[rVV10] RaGa2Br6 (R3, no. 146): unit cell volume (hexagonal axes, 27 atoms) = 972.3 Å³